Calculated properties

Compound; Symmetry; Functional; Colour CIELAB (L*); Colour CIELAB (a*); Colour CIELAB (b*); Colour CIELAB (C*)
PdAu6Zn2; C2/m; DFT (r2SCAN); 85; -1; 5; 5